Within r2SCAN+U, LiLa2WO6 in P21/c is found to have a conventional cell volume of 253.4 Å³ and a number of formula units Z of 2.
Within AM05+U, YAuTe2 in P-3m1 is found to have a unit-cell volume (Z = 1) of 107.6 Å³.
Within r2SCAN, ReMnPt4Ga2 in R-3m (remark: doubtful) is found to have a volume of the unit cell (hexagonal axes) of 364.0 Å³ and a number of atoms in the cell of 24.
Within LDA, BiNbTe4 in Pmn21 is found to have a unit cell volume of 362.3 Å³ and a number of atoms in the cell of 12.
Within PBEsol, Sr3RhN3 in P63/m is found to have a volume of the unit cell (14 atoms) of 262.3 Å³.
MgSiS3 in C2/c was studied in MACE-MPA-0 (machine-learned potential), where its unit cell volume (Z = 8) equals 811.8 Å³.
Within r2SCAN+rVV10, Sr2FeSbO6 in C2/m is found to have a conventional cell volume of 247.4 Å³, a number of atoms in the cell of 20 and a volume per atom of 12.37 Å³.
K6AuCuO2 in P-6m2 was studied in MACE-MPA-0 (machine-learned potential), where its volume of the conventional unit cell equals 326.1 Å³, its number of formula units Z equals 1 and its volume per atom equals 32.61 Å³.
Within PBEsol, ordered Mg0.5Cd0.25Zn0.25O in C2/m is found to have a unit-cell volume (16 atoms) of 166.6 Å³ and a volume per atom of 10.41 Å³.
CsRbH2 in P4/mmm was studied in PBE, where its volume of the conventional unit cell equals 124.8 Å³ and its number of formula units Z equals 1.
Pb3SiS8 in R-3m was studied in LDA, where its unit-cell volume (hexagonal axes) equals 836.3 Å³ and its number of atoms in the cell equals 36.
Within r2SCAN, MgIrGe in P4/nmm is found to have a unit-cell volume of 102.8 Å³ and a number of formula units Z of 2.
Within PBEsol, ordered Sc2SiTe0.5Se0.5 in P2/m is found to have a unit cell volume of 168.0 Å³ and a number of atoms in the cell of 8.
PdAuIn2 in Immm was studied in PBEsol, where its unit cell volume (8 atoms) equals 146.3 Å³.
Within r2SCAN, Pd4Tl in I4/m is found to have a conventional cell volume of 161.7 Å³ and a number of formula units Z of 2.
Ba2SrAl2As4 in C2/m was studied in PET-MAD-S 1.6 (machine-learned potential), where its volume of the conventional unit cell (Z = 2) equals 513.7 Å³.